Crystal  Symmetry  Method  Remark  Result
C<sub>14</sub>H<sub>14</sub>N<sub>4</sub>O<sub>4</sub>  P-1  G0W0+BSE  -  ground-state direct-exciton binding energy 2.656 eV
Rb<sub>3</sub>MnBr<sub>7</sub>  P4/mbm  r2SCAN+U+rVV10  -  energy above the convex hull 76 meV/atom; density 3.94 g cm⁻³
Mg<sub>2</sub>Pt<sub>4</sub>Cu<sub>3</sub>  C2/m  DFT-r2SCAN  -  worst-axis resistivity scaling figure of merit ρ<sub>0</sub> × λ 15.2 ×10⁻¹⁶ Ω m²
HfTiNi<sub>2</sub>Sn<sub>2</sub>  Pm  r2SCAN shifted to the HSE06 gap  -  long-wavelength refractive index 4.55; ε<sub>∞</sub> 20.7; refractive index at 589 nm 4.50; Δn(λ → ∞) 0.013; Δn at 589 nm 0.089; optical absorption edge at 1 μm⁻¹ (direct transitions only) 1.33 eV
Pd<sub>4</sub>Pt<sub>5</sub>  Immm  DFT-r2SCAN  -  spin polarisation at the Fermi level -20 %
SbP3  P1  rVV10  doubtful  b-axis length 4.429 angstrom; c 5.815 angstrom
Ba<sub>2</sub>SeS<sub>6</sub>  P-1  r2SCAN+rVV10  -  calculated band gap 1.27 eV
crystalline WC gate on a-Al<sub>2</sub>O<sub>3</sub>  -  DFT-r2SCAN  a learned potential made the glass; this method failed its lab check  effective work function 4.012 eV
NaAt  Fm-3m  r2SCAN+rVV10 shifted to the HSE06 gap  -  long-wavelength refractive index 1.98; ε<sub>∞</sub> 3.93; refractive index at 589 nm 2.06; Abbe no. 17; optical absorption edge at 1 μm⁻¹ (direct transitions only) 3.43 eV; calculated energy difference ΔE (absorption onset minus band gap) 0.02 eV
tetragonal ZnGeAs<sub>2</sub>(101)/cubic InP(110) heterojunction  -  r2SCAN+rVV10 with HSE06 band edges  -  valence band offset E<sub>v</sub>(film) − E<sub>v</sub>(substrate) 0.50 eV; conduction band offset E<sub>c</sub>(film) − E<sub>c</sub>(substrate) 0.14 eV
Sc<sub>2</sub>Se<sub>2</sub>S  C2/m  DFT-HSE06  -  calculated band gap 1.53 eV
TiRhPdIn  I-4m2  DFT-r2SCAN  -  n(In 5s) per atom summed over filled states 1.1; mean energy of the filled indium 5s states measured from the Fermi level -6.77 eV; n(In 5p) per atom summed over filled states 2.4; mean energy of the filled indium 5p states measured from the Fermi level -3.54 eV